Simulation summary

formula & space group & theory & result \\
\hline
Cr2YSi2 & No. 139 & PBE & cell volume (10 atoms) 163.4 Å³ \\
Ti6PtTe2 & P-62m & SCAN & unit cell volume 160.5 Å³; number of atoms in the cell 9 \\